Computed values

Mg5In6Sn(001) slab in Immm, outermost layer Mg, subsurface MgIn2 and, on the other side, outermost layer MgIn2Sn, subsurface Mg by r²SCAN → mean surface energy 0.56 J/m², mean tensile surface stress averaged over directions 1.6 N/m
Mg3W2Al18(100) slab in Fd-3m, outermost layer 4 Al, subsurface Al and, on the other side, outermost layer 2 Al, subsurface MgAl4 by r²SCAN → mean surface energy 1.21 J/m², mean tensile surface stress averaged over directions 2.4 N/m
Ta3S5(001) slab in P1, outermost layer Ta, subsurface S and S and, on the other side, outermost layer S, subsurface S, Ta and S by r²SCAN → mean surface energy 1.13 J/m², mean tensile surface stress averaged over directions 0.1 N/m
GdCu2O4(11-1) slab in C2/c, outermost layer O, subsurface O and 3 Cu and, on the other side, outermost layer O, subsurface GdO by r²SCAN → mean surface energy 1.52 J/m², mean tensile surface stress averaged over directions 0.8 N/m
Mo2Cr3C2(001) slab in C2/m, outermost layer Cr, subsurface Mo and, on the other side, outermost layer Mo, subsurface C by r²SCAN → mean surface energy 2.83 J/m², mean tensile surface stress averaged over directions 1.2 N/m
Sc3Ru3Ge2B(11-20) slab in P-62m, outermost layer Sc, subsurface 2 Ru and, on the other side, outermost layer Ru, subsurface 2 Sc and Ge2B by r²SCAN → mean surface energy 2.30 J/m², mean tensile surface stress averaged over directions 2.8 N/m
Mn5Co3 in Cmmm, (110) surface, ending in 2 Mn over Co and, on the other side, ending in Co over Mn by r²SCAN → mean surface energy 2.39 J/m², mean tensile surface stress averaged over directions 0.7 N/m
SrHgSn(0001) slab in P63mc, outermost layer half a layer of Sr, subsurface Hg and, on the other side, outermost layer half a layer of Sr, subsurface Sn by r²SCAN → mean surface energy 0.75 J/m², mean tensile surface stress averaged over directions 0.6 N/m